Simulation summary

At the PBEsol level, Ru₃Zn₂Si (Cmmm) shows a lowest Γ-point phonon frequency excluding acoustic modes (imaginary reported as negative) of 66.33 cm⁻¹. According to PBEsol, CoNi2Ag (R-3m) has a lowest Γ-point phonon frequency excluding acoustic modes (imaginary reported as negative) of 71.62 cm⁻¹. At the MACE-MPA-0 (machine-learned potential) level, Ir2Al3 (P-3m1) shows a lowest Γ-point phonon frequency excluding acoustic modes (imaginary reported as negative) of 127.8 cm⁻¹. According to r2SCAN, strontium nitride bromide (R3m) has a lowest Γ-point phonon frequency excluding acoustic modes (imaginary reported as negative) of 76.16 cm⁻¹, a mean phonon thermal conductivity κph at a temperature of 300 K of 3.682 W m-1 K-1, a κph(300 K) perpendicular to the c axis of 4.506 W m-1 K-1, a lattice thermal conductivity κL along c at 300 K of 2.032 W m-1 K-1 and an isotopically pure lattice thermal conductivity κ_pure at 300 K, averaged over x, y and z of 3.714 W m-1 K-1. At the r2SCAN level, Nb2Pt (I4/mcm) (-0.8% biaxial strain in the (001) plane) shows a lowest Γ-point phonon frequency excluding acoustic modes (imaginary reported as negative) of 90.84 cm⁻¹. According to PET-OMat-S (machine-learned potential), Hf₄Nb₃ (I4/mmm) has a lowest Γ-point phonon frequency excluding acoustic modes (imaginary reported as negative) of 51.85 cm⁻¹. According to PET-MAD-S 1.6 (machine-learned potential), In₃Al₂P₄Bi (R3m) has a lowest Γ-point phonon frequency excluding acoustic modes (imaginary reported as negative) of 33.44 cm⁻¹. At the PBEsol level, Rb₂PdF₃Cl (Amm2) (strained +6.75% in shear between [001] and [010]) shows a lowest Γ-point phonon frequency excluding acoustic modes (imaginary reported as negative) of 63.29 cm⁻¹. According to HSE06, Co7Al (Fm-3m) (+1.5% uniaxial strain along [001]) has a lowest Γ-point phonon frequency excluding acoustic modes (imaginary reported as negative) of 136.2 cm⁻¹. According to r2SCAN, Cd2GeSe4 (I-42m) (+1.6% biaxial strain in the (001) plane) has a lowest Γ-point phonon frequency excluding acoustic modes (imaginary reported as negative) of 50.65 cm⁻¹, an average electronic part of the relative permittivity of 6.103 and a direction-averaged n(0) of 2.470. At the PBEsol level, strontium peroxide (C2/c) (pressurized to 10 GPa) shows a lowest Γ-point phonon frequency excluding acoustic modes (imaginary reported as negative) of 85.86 cm⁻¹. At the PBEsol level, Pb₃Ge₅ (Pmm2) shows a lowest Γ-point phonon frequency excluding acoustic modes (imaginary reported as negative) of 19.26 cm⁻¹. According to r2SCAN, Na₂TlPBr₆ (R3̄) has a lowest Γ-point phonon frequency excluding acoustic modes (imaginary reported as negative) of 16.32 cm⁻¹, an average electronic part of the relative permittivity of 4.104 and a direction-averaged n(0) of 2.026. At the PET-MAD-S 1.6 (machine-learned potential) level, tetragonal strontium titanate shows a lowest Γ-point phonon frequency excluding acoustic modes (imaginary reported as negative) of -78.17 cm⁻¹. At the PBEsol level, MnNi₁₂Ag₃ (P4/mmm) shows a lowest Γ-point phonon frequency excluding acoustic modes (imaginary reported as negative) of 75.61 cm⁻¹. According to r2SCAN, Cu₃AsS₄ (P4̄3m) (uniaxially strained by +1% along [110]) has a lowest Γ-point phonon frequency excluding acoustic modes (imaginary reported as negative) of 78.07 cm⁻¹. At the MACE-MPA-0 (machine-learned potential) level, VSi2 (Fddd) (on the lattice of TiSi2) shows a lowest Γ-point phonon frequency excluding acoustic modes (imaginary reported as negative) of 152.9 cm⁻¹. At the MEAM (force field) level, fluorite-type PtAl2 (Fm-3m) (-2.4% uniaxial strain along [001]) shows a lowest Γ-point phonon frequency excluding acoustic modes (imaginary reported as negative) of 332.6 cm⁻¹. According to r2SCAN, NaCaAlH₆ (F4̄3m) (at the lattice parameters of NaSrAlH₆) has a lowest Γ-point phonon frequency excluding acoustic modes (imaginary reported as negative) of -439.0 cm⁻¹, an average electronic part of the relative permittivity of 3.653, a direction-averaged n(0) of 1.911 and a birefringence Δn (ne − no) of 0.000. According to PBEsol, Ba2PdCuP2 (P-6m2) has a lowest Γ-point phonon frequency excluding acoustic modes (imaginary reported as negative) of 67.85 cm⁻¹, a phonon-limited basal-plane resistivity at 300 K of 19.50 μΩ·cm, a phonon contribution to the c-axis resistivity at 300 K of 6174 μΩ·cm, a λep of 0.270 and an electron mean free path (EMFP) at 300 K of 11.09 nm. According to PBEsol, ordered AlP₀.₂Sb₀.₈ (I4̄) (+1.2% isotropic strain within the (001) plane) has a lowest Γ-point phonon frequency excluding acoustic modes (imaginary reported as negative) of 80.35 cm⁻¹, a mean phonon thermal conductivity κph at a temperature of 300 K of 24.03 W m-1 K-1, a κph(300 K) perpendicular to the c axis of 24.27 W m-1 K-1, a lattice thermal conductivity κL along c at 300 K of 23.56 W m-1 K-1 and an isotopically pure lattice thermal conductivity κ_pure at 300 K, averaged over x, y and z of 24.40 W m-1 K-1. According to HSE06, Zr₅Ru₃ (P4/mmm) (-2.25% [110] uniaxial strain, lateral dimensions fixed) has a lowest Γ-point phonon frequency excluding acoustic modes (imaginary reported as negative) of 66.12 cm⁻¹. At the PET-OMat-S (machine-learned potential) level, Pb2FeNbO6 (P4/mmm) shows a lowest Γ-point phonon frequency excluding acoustic modes (imaginary reported as negative) of -158.1 cm⁻¹. According to r2SCAN, Sr₂Cu₂ZnO₂Se₂ (I4/mmm) has a lowest Γ-point phonon frequency excluding acoustic modes (imaginary reported as negative) of 38.35 cm⁻¹. According to r2SCAN, LaLuY₂O₆ (Pm) has a lowest Γ-point phonon frequency excluding acoustic modes (imaginary reported as negative) of 81.62 cm⁻¹, an average electronic part of the relative permittivity of 4.242 and a direction-averaged n(0) of 2.060. At the HSE06 level, TiNbGe (I4/mmm) shows a lowest Γ-point phonon frequency excluding acoustic modes (imaginary reported as negative) of 122.0 cm⁻¹. At the GFN1-xTB (tight binding) level, ZrSi₄C₅ (P3m1) shows a lowest Γ-point phonon frequency excluding acoustic modes (imaginary reported as negative) of 52.76 cm⁻¹. According to GFN1-xTB (tight binding), GaAlP2 (R3m) has a lowest Γ-point phonon frequency excluding acoustic modes (imaginary reported as negative) of 82.43 cm⁻¹. According to LDA, γ-indium monoselenide has a lowest Γ-point phonon frequency excluding acoustic modes (imaginary reported as negative) of 39.98 cm⁻¹. According to SevenNet-l3i5 (machine-learned potential), PdZnSb2 (P-3m1) has a lowest Γ-point phonon frequency excluding acoustic modes (imaginary reported as negative) of 58.71 cm⁻¹. At the GFN1-xTB (tight binding) level, In₂Al₆As₇Bi (P3m1) shows a lowest Γ-point phonon frequency excluding acoustic modes (imaginary reported as negative) of -35.98 cm⁻¹. According to LDA, CdPbAs2 (P-4m2) has a lowest Γ-point phonon frequency excluding acoustic modes (imaginary reported as negative) of 35.45 cm⁻¹.